First-principles data

Calculations on La2AgIn (#123) with r2SCAN yield an interband contribution to ε2 at 0.5 eV of 36, an interband contribution to ε2 at 0.75 eV of 27, an interband contribution to ε2 at 1 eV of 42, an interband contribution to ε2 at 1.25 eV of 36, an interband contribution to ε2 at 1.5 eV of 25 and an interband contribution to ε2 at 2 eV of 18.
Calculations on Cs2TiBr2F4 (#139) with r2SCAN+rVV10 yield a nearest-neighbour bond length d(Ti–F) of 1.86 Å, a nearest-neighbour bond length d(Ti–Br) of 2.55 Å and a nearest-neighbour bond length d(Cs–F) of 3.37 Å.
With PET-OMAD-S (machine-learned potential), we obtain for Ca3AgIn2 (#123) a frequency of the lowest Γ-point optical mode (negative values denote imaginary frequencies) of 61.50 1/cm.
Calculations on In0.4375Al0.3125Ga0.25P/AlAs on GaAs(001) with HSE06 + SOC yield a band offset VBM(In0.4375Al0.3125Ga0.25P) − VBM(AlAs) of -0.107 eV, a calculated band gap of In0.4375Al0.3125Ga0.25P of 2.147 eV and a calculated band gap of AlAs of 1.971 eV.
Calculations on Cs3Pr2DyS6 (#12) with r2SCAN+rVV10 (remark: 4f levels left out) yield a calculated band gap Eg of 2.4 eV.
Calculations on 1T-HfS2 (#164) with LAK yield a calculated band gap Eg of 1.6 eV. Experimentally, HfS2 (P-3m1) has a band gap of 2.0 eV (indirect).
Calculations on Ta6FeGa2 (#189) with r2SCAN (remark: metallic, and in good metals electrons carry most of the heat) yield a B/G of 1.99, a longitudinal speed of sound of 4.87 km/s, a vt of 2.67 km/s, a mean sound velocity vm of 2.98 km/s, a ΘD of 348 K and a minimal lattice thermal conductivity (k_min) of 0.88 W m⁻¹ K⁻¹.
Calculations on hole carriers in CuBe2GaS4 (#121) with HSE06 + SOC yield a (PF/τ)_max (300 K) of 13 ×10¹⁰ W/(m K² s), a (PF/τ)_max (600 K) of 44 ×10¹⁰ W/(m K² s) and a (PF/τ)_max (900 K) of 72 ×10¹⁰ W/(m K² s).
Calculations on Ag2CdSiS2Se2 (#42) with PET-OMat-S (machine-learned potential) yield a frequency of the lowest Γ-point optical mode (negative values denote imaginary frequencies) of 32.39 1/cm.
Calculations on Np(SeO3)2 (#14) with r2SCAN+U yield a local magnetic moment on Np of 2.63 Bohr magnetons.
With HSE06, we obtain for Li2Ni(CO3)2 (#14) a calculated band gap Eg of 5.3 eV.
With r2SCAN with HSE06 band edges, we obtain for S-site F in Sc2Se2S (#12) a (+/0) thermodynamic transition level above the valence band edge of 1.52 eV and a (+/0) thermodynamic transition level below the conduction band edge of 0.01 eV.
Calculations on NiRu3Al4 (#47) with r2SCAN yield a plasma frequency along the a axis of 5.3 eV, a ħω_p,b of 5.8 eV and a ħω_p,c of 5.0 eV.
With r2SCAN, we obtain for Pt7InSn2Bi2 (#139) an occupation n_5s per Sn atom of 1.5, a mean energy of the filled tin 5s states measured from the Fermi level of -7.21 eV, an occupation n_5p per Sn atom of 2.5, a mean energy of the filled tin 5p states measured from the Fermi level of -3.03 eV, an occupation n_6s per Bi atom of 1.9 and a mean energy of the filled bismuth 6s states measured from the Fermi level of -11.05 eV.
With AMSET (on r2SCAN's bands), we obtain for BaSi4O9 (P321) a μn (photodiode) of 14.5 cm²/(V s) and a hole mobility in the photodiode of 1.9 cm²/(V s).
Calculations on RbNaHgF6 (#149) with PBEsol (remark: doubtful: a missing or small moment may come from starting with too little spin, or none) yield a frequency of the lowest Γ-point optical mode (negative values denote imaginary frequencies) of 45.21 1/cm.